Simulation summary

## (P, S)-codoped ZnTe (10^17.5 and 10^17.5 cm⁻³, respectively) grown at 700 °C and an anion share of 0.5
HSE (33% exact exchange) with PBEsol spin-orbit shift results
acceptor energy level: 0.0447 eV

## 4H polytype of SiC containing 10^18 Be dopant atoms/cm³ after growth at 1925 °C with anion share 1
HSE06 with charged-cell correction results
acceptor energy level: 0.377 eV